First-principles data

Calculations on Ti2FeCoPt2Al2 in P-4m2 with r2SCAN meta-GGA yield an interband ε2 (0.5 eV) of 22, an interband ε2 (0.75 eV) of 20, an interband ε2 (1 eV) of 21, an interband ε2 (1.25 eV) of 19, an interband ε2 (1.5 eV) of 19 and an interband ε2 (2 eV) of 17. Calculations on La2PdCu6Al3 in P2/m with r2SCAN meta-GGA yield an interband ε2 (3 eV) of 11 and an interband ε2 (5 eV) of 8.0. With r2SCAN meta-GGA, we obtain for Hf4C2Te in R-3m an interband ε2 (3 eV) of 8.1 and an interband ε2 (5 eV) of 10. With r2SCAN meta-GGA, we obtain for Y3Rh9Sn3As2 in P-62m an interband ε2 (0.5 eV) of 50, an interband ε2 (0.75 eV) of 33, an interband ε2 (1 eV) of 33, an interband ε2 (1.25 eV) of 30, an interband ε2 (1.5 eV) of 24 and an interband ε2 (2 eV) of 18. With r2SCAN meta-GGA, we obtain for PrNiB4 in I4/mmm an interband ε2 (3 eV) of 11 and an interband ε2 (5 eV) of 7.3. Calculations on CaNiAl5 in P4/mmm with r2SCAN meta-GGA yield an interband ε2 (0.5 eV) of 24, an interband ε2 (0.75 eV) of 28, an interband ε2 (1 eV) of 22, an interband ε2 (1.25 eV) of 23, an interband ε2 (1.5 eV) of 30 and an interband ε2 (2 eV) of 26. Calculations on ScCoPtSn in F-43m with r2SCAN meta-GGA yield an interband ε2 (3 eV) of 14 and an interband ε2 (5 eV) of 11. With r2SCAN meta-GGA, we obtain for Sc2RhAl in P4/mmm an interband ε2 (0.5 eV) of 16, an interband ε2 (0.75 eV) of 13, an interband ε2 (1 eV) of 18, an interband ε2 (1.25 eV) of 23, an interband ε2 (1.5 eV) of 25 and an interband ε2 (2 eV) of 20. Calculations on Na2Au3Si2 in C2/m with r2SCAN meta-GGA yield an interband ε2 (0.5 eV) of 8.7, an interband ε2 (0.75 eV) of 27, an interband ε2 (1 eV) of 27, an interband ε2 (1.25 eV) of 20, an interband ε2 (1.5 eV) of 18 and an interband ε2 (2 eV) of 14. Calculations on Sc2FeAl3 in R-3m with r2SCAN meta-GGA yield an interband ε2 (0.5 eV) of 46, an interband ε2 (0.75 eV) of 31, an interband ε2 (1 eV) of 21, an interband ε2 (1.25 eV) of 20, an interband ε2 (1.5 eV) of 22 and an interband ε2 (2 eV) of 16. Calculations on TaRhP in P-62m with r2SCAN meta-GGA yield an interband ε2 (0.5 eV) of 65, an interband ε2 (0.75 eV) of 44, an interband ε2 (1 eV) of 32, an interband ε2 (1.25 eV) of 33, an interband ε2 (1.5 eV) of 28 and an interband ε2 (2 eV) of 21. With r2SCAN meta-GGA, we obtain for Pd2GaAl8 in C2/m an interband ε2 (0.5 eV) of 64, an interband ε2 (0.75 eV) of 61, an interband ε2 (1 eV) of 58, an interband ε2 (1.25 eV) of 62, an interband ε2 (1.5 eV) of 56 and an interband ε2 (2 eV) of 41. With r2SCAN meta-GGA, we obtain for SrLa3Ir in Imma an interband ε2 (0.5 eV) of 63, an interband ε2 (0.75 eV) of 41, an interband ε2 (1 eV) of 36, an interband ε2 (1.25 eV) of 28, an interband ε2 (1.5 eV) of 17 and an interband ε2 (2 eV) of 16. Calculations on Ba2Au3Ga4Bi in P-4m2 with r2SCAN meta-GGA yield an interband ε2 (3 eV) of 13 and an interband ε2 (5 eV) of 5.7. Calculations on YScGa4 in F-43m with r2SCAN meta-GGA yield an interband ε2 (3 eV) of 20 and an interband ε2 (5 eV) of 8.7. Calculations on BaPt2Ge2 in C2/c with r2SCAN meta-GGA yield an interband ε2 (0.5 eV) of 29, an interband ε2 (0.75 eV) of 26, an interband ε2 (1 eV) of 29, an interband ε2 (1.25 eV) of 26, an interband ε2 (1.5 eV) of 19 and an interband ε2 (2 eV) of 14. With r2SCAN meta-GGA, we obtain for Sc2AlSi2 in C2/m an interband ε2 (0.5 eV) of 62, an interband ε2 (0.75 eV) of 44, an interband ε2 (1 eV) of 29, an interband ε2 (1.25 eV) of 30, an interband ε2 (1.5 eV) of 25 and an interband ε2 (2 eV) of 21. With r2SCAN meta-GGA, we obtain for YPd2Ag in P4/mmm an interband ε2 (3 eV) of 15 and an interband ε2 (5 eV) of 9.2. With r2SCAN meta-GGA, we obtain for MnAu5Zn4 in P4/mmm an interband ε2 (0.5 eV) of 94, an interband ε2 (0.75 eV) of 44, an interband ε2 (1 eV) of 22, an interband ε2 (1.25 eV) of 10, an interband ε2 (1.5 eV) of 7.2 and an interband ε2 (2 eV) of 8.6. Calculations on TaRhIrAl in I-4m2 with r2SCAN meta-GGA yield an interband ε2 (0.5 eV) of 34, an interband ε2 (0.75 eV) of 24, an interband ε2 (1 eV) of 24, an interband ε2 (1.25 eV) of 25, an interband ε2 (1.5 eV) of 22 and an interband ε2 (2 eV) of 19. With r2SCAN+rVV10, we obtain for Pd3Te4 in R-3m an interband ε2 (0.5 eV) of 69, an interband ε2 (0.75 eV) of 73, an interband ε2 (1 eV) of 60, an interband ε2 (1.25 eV) of 46, an interband ε2 (1.5 eV) of 35 and an interband ε2 (2 eV) of 16. Calculations on PtAu in R-3m with r2SCAN meta-GGA yield an interband ε2 (3 eV) of 9.8 and an interband ε2 (5 eV) of 5.4. Calculations on CaAgO2 in Pmma with r2SCAN meta-GGA yield an interband ε2 (0.5 eV) of 1.7, an interband ε2 (0.75 eV) of 0.44, an interband ε2 (1 eV) of 0.08, an interband ε2 (1.25 eV) of 0.02, an interband ε2 (1.5 eV) of 1.5 and an interband ε2 (2 eV) of 9.4. With r2SCAN meta-GGA, we obtain for MgPdAl in Imma an interband ε2 (0.5 eV) of 62, an interband ε2 (0.75 eV) of 44, an interband ε2 (1 eV) of 38, an interband ε2 (1.25 eV) of 26, an interband ε2 (1.5 eV) of 17 and an interband ε2 (2 eV) of 18.